Calculated properties

At the r²SCAN level, ZnSc2GeO6 (R3) shows a unit cell volume (hexagonal axes) of 323.4 Å³ and a number of atoms in the cell of 30.

At the r²SCAN level, chalcopyrite CuGaTe2 shows a unit cell volume (16 atoms) of 439.7 Å³.

According to r²SCAN, CuHg2GaSe4 (I-4) has a unit cell volume (16 atoms) of 406.0 Å³.

At the r2SCANh level, Cu3VTe4 (P-43m) shows a unit cell volume of 207.0 Å³, a number of atoms in the cell of 8 and a volume per atom of 25.88 Å³.

According to r²SCAN, LiZr2Rh3 (P4/mmm) has a unit cell volume of 96.54 Å³, a number of formula units Z of 1 and a volume per atom of 16.09 Å³.

According to r²SCAN, BiSc2AlO6 (R3) has a unit cell volume (hexagonal axes) of 359.1 Å³ and a number of formula units Z of 3.

At the r2SCAN+rVV10 level, LaAuSn (P6_3mc) shows a unit cell volume of 155.5 Å³ and a number of atoms in the cell of 6.

According to GFN1-xTB (tight binding), Ge7Si3 (Imm2) has a unit cell volume of 472.6 Å³ and a number of formula units Z of 2.

At the PET-OMat-S (machine-learned potential) level, AuLi5Cl6 (R3) shows a unit cell volume (hexagonal axes) of 787.7 Å³ and a number of formula units Z of 3.

According to r²SCAN, Ca2YP (P4mm) has a unit cell volume (Z = 4) of 533.0 Å³.

According to r2SCAN+rVV10, Bi4TeS5 (Cmc2_1) has a unit cell volume of 1078 Å³ and a number of formula units Z of 4.

At the BLYP level, IrCo3 (Pmm2) shows a unit cell volume (Z = 1) of 50.19 Å³ and a volume per atom of 12.55 Å³.

At the PBEsol level, kyawthuite (BiSbO4) (C2/c) shows a unit cell volume of 313.3 Å³, a number of formula units Z of 4 and a volume per atom of 13.06 Å³.

At the PBE level, cubic perovskite SrTiO3 shows a unit cell volume (Z = 1) of 61.00 Å³.

According to PBEsol, MgPtH4 (Immm) has a unit cell volume of 113.9 Å³ and a number of formula units Z of 2.

According to PBE, KCu3S2 (C2/m) has a unit cell volume of 440.2 Å³ and a number of atoms in the cell of 24.

At the PBEsol level, Rh2ZnGa (P4/mmm) shows a unit cell volume of 52.87 Å³, a number of formula units Z of 1 and a volume per atom of 13.22 Å³.

At the HSE06+D3 level, ScSeCl (Pmmn) shows a unit cell volume of 152.2 Å³ and a number of formula units Z of 2.

According to PBEsol, NaNCO (R3m) has a unit cell volume (hexagonal axes, Z = 3) of 171.4 Å³.

At the r2SCAN+rVV10 level, Tl2USb2S6 (P-1) shows a unit cell volume (11 atoms) of 311.9 Å³.

According to PBEsol, MoIr (Pmma) has a unit cell volume of 174.2 Å³ and a number of atoms in the cell of 12.

At the r2SCAN+rVV10 level, TlTaBr6 (F-43m) shows a unit cell volume of 1092 Å³ and a number of atoms in the cell of 32.

At the OFR2 level, VMn2 (I4/mmm) shows a unit cell volume of 67.04 Å³ and a number of atoms in the cell of 6.

At the r²SCAN level, Ag3AuSeS (I2_13) shows a unit cell volume of 971.5 Å³, a number of atoms in the cell of 48 and a volume per atom of 20.24 Å³.

According to r²SCAN, Al3NbV2O12 (C2/m) has a unit cell volume of 793.4 Å³ and a number of atoms in the cell of 72.

According to MACE-MPA-0 (machine-learned potential), Mg9CdIn2 (P-3m1) has a unit cell volume of 270.5 Å³, a number of formula units Z of 1 and a volume per atom of 22.54 Å³.

At the r²SCAN level, CrNbI6 (R3) shows a unit cell volume (hexagonal axes) of 919.4 Å³ and a number of atoms in the cell of 24.

At the revPBE level, NaAl11O17 (P6_3/mmc) shows a unit cell volume of 641.5 Å³, a number of atoms in the cell of 58 and a volume per atom of 11.06 Å³.

At the r²SCAN level, La2Ag2Al (Immm) shows a unit cell volume of 255.8 Å³ and a number of formula units Z of 2.

At the OFR2 level, Cs2PtS2 (Immm) shows a unit cell volume of 281.7 Å³ and a number of formula units Z of 2.

According to PET-MAD-S 1.6 (machine-learned potential), Ca2PdNiZn (Imm2) has a unit cell volume (10 atoms) of 199.9 Å³.

At the MACE-MPA-0 (machine-learned potential) level, NaLi2Sb (Fm-3m) shows a unit cell volume (16 atoms) of 320.6 Å³.